First-principles data

ordered Hf$_{0.5}$Zr$_{0.5}$O$_2$ in Pc, #7, La–W defect pair (La$_{\mathrm{Zr}}$–W$_{\mathrm{Hf}}$), long-range-ordered alloy
functional: r2SCAN
remark: some electrons of La_Zr–W_Hf(-5) may be the host's own; La_Zr–W_Hf(-5) may not be converged; La_Zr–W_Hf(-7) may not be converged; some electrons of La_Zr–W_Hf(-7) may be the host's own; the host may rearrange around La_Zr–W_Hf(-7)
(5-/7-) CTL above the VBM: 4.77 eV